{"formula": "Cd₂SnPbGe₂P₂As₂", "sg": "P1, triclinic", "case": "(100) biaxial strain, ε = -0.8%", "xc": "r²SCAN", "longest P bond length in the first coordination shell [Å]": 2.707, "relative change in the (100) interplanar spacing [%]": 0.589}